First-principles data

Task: estimate the r2SCAN+rVV10 result for Ag$_3$ReBr$_6$Cl$_2$ in C2/m, No. 12.
Answer: magnetisation 0.074 T and spin polarisation at Fermi level 96 %